Simulation summary

Within DFT (r2SCAN), InSrBaSbO6 [F-43m] is found to have a m_e* of 0.23 m_e.